Computed values

formula	symmetry	functional	volume of the unit cell [Å³]	number of formula units Z	volume per atom [Å³]
Ti₃Ni₃PdAs₄	Pm	DFT-r2SCAN	165.0	1	15.00